Computed values

crystal & space group & case & functional & remark & result \\
\hline
orthorhombic Co$_3$NiCu$_3$ & Imm2, No. 44 & (010) facet, 7.0 Å thick layer & PBEsol & - & mean nearest-neighbour distance 2.407 Å; film thickness t from the outermost nuclear positions 5.293 Å; shortest interatomic contact 2.318 Å \\
orthorhombic Sc$_2$TiCu$_3$ & Cmmm, No. 65 & using the Sc$_2$TiPd$_3$ cell parameters & r2SCAN & - & mean nearest-neighbour distance 2.736 Å; mean radius of the first coordination shell around the copper site 2.951 Å \\
FeCo$_4$Ge & - & (100)-oriented film, approximately 15 Å thick, indexed in the ordered unit cell, with Ni on the outermost Co sites & PBEsol & - & mean nearest-neighbour distance 2.423 Å; thickness d from the bottommost to the topmost atom 13.50 Å; distance from a substituent to the closest unsubstituted atom of the slab 2.386 Å \\
monoclinic In$_2$MnZr$_2$Se$_6$ & C2/m, No. 12 & (110) facet, 10.9 Å thick layer & r2SCAN & - & mean nearest-neighbour distance 2.638 Å; film thickness t from the outermost nuclear positions 10.71 Å; shortest interatomic contact 2.531 Å \\
rhombohedral MnHgTe$_2$ & R$\bar{3}$m, No. 166 & tetrahedral magnetic structure & PBEsol & - & mean nearest-neighbour distance 2.820 Å \\
Ca2ScO3Cl & P4/nmm & on the lattice of Sr2ScO3Cl & r2SCAN & - & mean nearest-neighbour distance 2.228 Å; mean radius of the first coordination shell around the calcium site 2.413 Å \\
K2Al3 & I4/mmm & on the lattice of K2In3 & r2SCAN & - & mean nearest-neighbour distance 3.102 Å; mean radius of the first coordination shell around the aluminum site 2.813 Å \\
monoclinic CuCdAlSe$_3$ & Cm, No. 8 & using the CuCdAlS$_3$ cell parameters & r2SCAN & - & mean nearest-neighbour distance 2.317 Å; avg. NN distance at the Se site (4 neighbors) 2.376 Å \\
orthorhombic Fe$_3$Pd$_3$Mn$_2$ & Pmmm, No. 47 & (001)-plane biaxial strain: +1.6%, cell clamped out of plane & r2SCAN & not the ground state & mean nearest-neighbour distance 2.680 Å; smallest first-neighbour distance of iron 2.680 Å; largest Fe–ligand distance in the first coordination shell 2.872 Å \\
tetragonal TaAg$_3$ & I4/mmm, No. 139 & using the TaPd$_3$ cell parameters & r2SCAN & - & mean nearest-neighbour distance 2.754 Å; avg. NN distance at the Ag site (12 neighbors) 2.780 Å \\
rhombohedral Sc$_4$CdCu$_2$Zn & R$\bar{3}$m, No. 166 & (0001)-plane biaxial strain: +1.5%, cell clamped out of plane & r2SCAN & - & mean nearest-neighbour distance 2.836 Å; smallest first-neighbour distance of cadmium 2.960 Å; largest Cd–ligand distance in the first coordination shell 3.351 Å \\
hexagonal calcium iridate & P6$_3$22, No. 182 & (0001)-plane biaxial strain: +1.5%, cell clamped out of plane & r2SCAN & - & mean nearest-neighbour distance 2.103 Å; smallest first-neighbour distance of calcium 2.399 Å; largest Ca–ligand distance in the first coordination shell 2.399 Å \\
monoclinic CoTeI & P2$_1$/m, No. 11 & two-dimensional structure, 1L nanosheet & r2SCAN+rVV10 & - & mean nearest-neighbour distance 2.553 Å; thickness d from the bottommost to the topmost atom 3.022 Å; unit cell dimension a 3.732 Å; unit-cell edge length b 6.619 Å \\
monoclinic CuSn$_2$As$_3$ & Cc, No. 9 & (010) facet, 18.7 Å thick layer & r2SCAN & - & mean nearest-neighbour distance 2.448 Å; film thickness t from the outermost nuclear positions 17.09 Å; shortest interatomic contact 2.341 Å \\
NiCuF6 & R-3 & (11-20) surface, 9.7 Å film & r2SCAN & doubtful & mean nearest-neighbour distance 1.793 Å; film thickness t from the outermost nuclear positions 10.22 Å; shortest interatomic contact 1.714 Å \\
tetragonal CdAg$_2$TiS$_4$ & I$\bar{4}$, No. 82 & using the MgAg$_2$TiS$_4$ cell parameters & r2SCAN & - & mean nearest-neighbour distance 2.363 Å; avg. NN distance at the Cd site (4 neighbors) 2.514 Å \\